{"formula": "AlPNCl₅", "sg": "#2", "xc": "HSE", "calculated direct band gap [eV]": 5.53, "calculated Eg (with SOC) [eV]": 5.50}